crystal, symmetry, theory, result
TlSi24As8, P-3m1, DFT (r2SCAN), total magnetic moment 0.00 μB/formula unit
La2Ni4AgGe3, P-4m2, DFT (r2SCAN), magnetic moment per formula unit 0.00 μB
Zn2Sb2S5, P2, r²SCAN+rVV10, magnetic moment per formula unit 0.00 μB
PaSr2H8, "Immm, no. 71", DFT (r2SCAN), total magnetic moment per formula unit 1.00 μB